WSe<sub>2</sub> monolayer/PtTe / r²SCAN+rVV10 with HSE06 band edges (remark: this method failed a lab check: a barrier's change between two contacts, against spectra) / electron barrier 1.25 eV / hole barrier 0.499 eV
Rh(111) on HfO2(001) (baddeleyite structure) / r²SCAN+rVV10 with HSE06 band edges / electron barrier 2.16 eV
Al<sub>2</sub>O<sub>3</sub> (100) (C2/m) covered by Al (100) (Fm-3m) / r²SCAN+rVV10 with HSE06 band edges (remark: this method failed a lab check: a barrier's change between two metals on one substrate) / electron barrier 2.27 eV / hole barrier 4.37 eV [experimental value: Al on Al2O3: Schottky barrier for electrons 2 eV (passive or anodic film on its parent metal, in electrolyte, internal photoemission)]
YB<sub>12</sub>/AlGaN<sub>2</sub> (000-1) / r²SCAN with HSE06 band edges (remark: this method failed its lab check) / electron barrier 0.70 eV / hole barrier 3.48 eV
Mo/CdSe (000-1) / r²SCAN with HSE06 band edges (remark: this method failed a lab check: a barrier's change between two contacts on one III–V crystal; this method failed a lab check: a barrier's change between two nitrides or other such compounds on Si or Ge) / electron barrier 0.26 eV / hole barrier 1.15 eV
BaO (100) (Fm-3m) covered by Y<sub>4</sub>C<sub>5</sub> (010) (Pbam), fit 2 / r²SCAN+rVV10 with HSE06 band edges (remark: this method failed a lab check: a barrier's change between two metals on one substrate) / electron barrier 0.592 eV / hole barrier 2.63 eV
YNi on Si(001) / r²SCAN with HSE06 band edges (remark: this method failed its lab check) / electron barrier 0.26 eV / hole barrier 0.86 eV
CoSi on Si(001), with segregated Ba / r²SCAN with HSE06 band edges (remark: this method failed its lab check) / electron barrier 0.36 eV / hole barrier 0.76 eV
Ta<sub>2</sub>B/AlN (0001) / r²SCAN with HSE06 band edges (remark: this method failed its lab check) / electron barrier 3.01 eV / hole barrier 2.60 eV
V3Si on AlP(001) / r²SCAN with HSE06 band edges (remark: this method failed a lab check: a barrier's change between two contacts on one III–V crystal; this method failed a lab check: a barrier's change between two nitrides or other such compounds on Si or Ge) / electron barrier 0.69 eV / hole barrier 1.57 eV
a-Hf<sub>0.6</sub>Si<sub>0.4</sub>O<sub>2</sub> in contact with 4H-SiC / r²SCAN with hybrid band edges (remark: a learned potential made the glass; this method failed a lab check: barrier for electrons) / electron barrier 1.78 eV
WSe<sub>2</sub> monolayer/Nb<sub>2</sub>CS<sub>2</sub> / r²SCAN+rVV10 with HSE06 band edges (remark: this method failed a lab check: a barrier's change between two contacts, against spectra) / electron barrier 1.84 eV / hole barrier -0.091 eV
SiGe (110) (F-43m) covered by V<sub>2</sub>AlC (0001) (P6<sub>3</sub>/mmc) / r²SCAN+rVV10 with HSE06 band edges (remark: this method failed a lab check: a barrier's change between two metals on one substrate) / electron barrier 0.62 eV / hole barrier 0.39 eV
Cs<sub>2</sub>SnCl<sub>6</sub> (110) (Fm-3m) covered by ZrMo<sub>2</sub> (110) (Fd-3m) / r²SCAN+rVV10 with HSE06 band edges (remark: this method failed a lab check: a barrier's change between two metals on one substrate) / electron barrier 0.28 eV / hole barrier 3.64 eV
Cu<sub>3</sub>VSe<sub>4</sub> (110) (P-43m) covered by Pd<sub>3</sub>S (110) (Cmcm) / r²SCAN+rVV10 with HSE06 band edges (remark: this method failed a lab check: a barrier's change between two metals on one substrate) / electron barrier 0.87 eV / hole barrier 0.83 eV
HfO<sub>2</sub> (10-1) (P2<sub>1</sub>/c) covered by LaMg<sub>3</sub> (100) (Fm-3m) / r²SCAN+rVV10 with HSE06 band edges (remark: this method failed a lab check: a barrier's change between two metals on one substrate) / electron barrier 1.17 eV / hole barrier 4.49 eV
Er<sub>2</sub>Pt/InGaAs<sub>2</sub> (001) / r²SCAN with HSE06 band edges (remark: this method failed its lab check; 4f levels left out) / electron barrier -0.32 eV / hole barrier 0.83 eV
P63/mmc Nb2GaC(0001) on P-6m2 InSe(0001) / r²SCAN+rVV10 with HSE06 band edges (remark: this method failed a lab check: a barrier's change between two metals on one substrate) / electron barrier 0.54 eV / hole barrier 0.56 eV
InN (10-10) (P6<sub>3</sub>mc) covered by Pd<sub>2</sub>B (101) (Pnnm) / r²SCAN+rVV10 with HSE06 band edges (remark: this method failed a lab check: a barrier's change between two metals on one substrate) / electron barrier -0.495 eV / hole barrier 1.18 eV
Ti5Sn3 on SiGe(001) / r²SCAN with HSE06 band edges (remark: this method failed its lab check) / electron barrier 0.76 eV / hole barrier 0.28 eV
Pnma NiGe(001) on F-43m CdS(110) / r²SCAN+rVV10 with HSE06 band edges (remark: this method failed a lab check: a barrier's change between two metals on one substrate) / electron barrier 0.37 eV / hole barrier 1.74 eV
TaSi<sub>2</sub>/AlGaSb<sub>2</sub> (001) / r²SCAN with HSE06 band edges (remark: this method failed a lab check: a barrier's change between two contacts on one III–V crystal; this method failed a lab check: a barrier's change between two nitrides or other such compounds on Si or Ge) / electron barrier 0.51 eV / hole barrier 0.34 eV
Na<sub>2</sub>S<sub>5</sub> (011) (Pnma) covered by PdCu<sub>3</sub> (110) (Pm-3m) / r²SCAN+rVV10 with HSE06 band edges (remark: this method failed a lab check: a barrier's change between two metals on one substrate) / electron barrier 1.78 eV / hole barrier 1.00 eV
Nb<sub>3</sub>Rh/c-BN (110) / r²SCAN with HSE06 band edges (remark: this method failed its lab check) / electron barrier 2.81 eV / hole barrier 2.98 eV
Im-3m Nb(110) on Pn-3m SiC2N4(110) / r²SCAN+rVV10 with HSE06 band edges (remark: this method failed a lab check: a barrier's change between two metals on one substrate) / electron barrier 2.66 eV / hole barrier 2.91 eV
Cmcm ZrGe2(010) on I41/a SrMoO4(001) / r²SCAN+rVV10 with HSE06 band edges (remark: this method failed a lab check: a barrier's change between two metals on one substrate) / electron barrier 0.505 eV / hole barrier 4.68 eV
TaON (100) (P2<sub>1</sub>/c) covered by Nb<sub>2</sub>AlC (0001) (P6<sub>3</sub>/mmc) / r²SCAN+rVV10 with HSE06 band edges (remark: this method failed a lab check: a barrier's change between two metals on one substrate) / electron barrier 0.24 eV / hole barrier 2.84 eV
ScAl<sub>3</sub>/4H-SiC (000-1) / r²SCAN with HSE06 band edges (remark: this method failed its lab check) / electron barrier 2.55 eV / hole barrier 0.58 eV
Cmcm BaPd(010) on Cmcm BaPdS2(110) / r²SCAN+rVV10 with HSE06 band edges (remark: this method failed a lab check: a barrier's change between two metals on one substrate) / electron barrier -0.172 eV / hole barrier 1.37 eV
Au2Pb on AlN(0001) / r²SCAN with HSE06 band edges (remark: this method failed its lab check) / electron barrier 2.05 eV / hole barrier 3.55 eV
CuSe<sub>2</sub>/Ge (001) / r²SCAN with HSE06 band edges (remark: this method failed its lab check) / electron barrier 0.26 eV / hole barrier 0.40 eV
Yb3Ge5 on Ge(110) / r²SCAN with HSE06 band edges / electron barrier 0.55 eV / hole barrier 0.10 eV